Calculated properties

formula; symmetry; functional; remark; result
rock-salt HgTe; Fm-3m, #225; r²SCAN+rVV10; -; "unit cell volume (8 atoms) 220.9 Å³; volume per atom 27.61 Å³"
trigonal Co3Al2Ga; P-3m1, #164; r²SCAN; -; "unit cell volume 67.85 Å³; number of atoms in the cell 6; volume per atom 11.31 Å³"
monoclinic K2Co2F7; C2, #5; PBE+U; -; unit cell volume (Z = 4) 653.8 Å³
cubic SiI4; Pa-3, #205; BLYP; it relaxed far from the starting structure; unit cell volume (Z = 8) 10790 Å³
hexagonal InTe; P-6m2, #187; LDA; -; "unit cell volume 274.0 Å³; number of atoms in the cell 8; volume per atom 34.26 Å³"
orthorhombic Cs3H2F; Immm, #71; HSE06; -; unit cell volume (Z = 2) 369.4 Å³
Y6Al5InO18; Cm; r²SCAN; -; "unit cell volume 721.4 Å³; number of formula units Z 2; volume per atom 12.02 Å³"
orthorhombic Ba4SbCl5; Immm, #71; HSEsol; -; "unit cell volume 736.8 Å³; number of atoms in the cell 20; volume per atom 36.84 Å³"
cubic IrRh3; Pm-3m, #221; PBEsol; -; unit cell volume (4 atoms) 54.85 Å³
InSbF6; C2/m; PET-MAD-S 1.6 (machine-learned potential); -; unit cell volume (Z = 2) 279.3 Å³
Cr2GaN MAX phase; -; MACE-MPA-0 (machine-learned potential); -; "unit cell volume 87.73 Å³; number of formula units Z 2"
bunsenite (NiO); -; r²SCAN; -; "unit cell volume 72.16 Å³; number of formula units Z 4"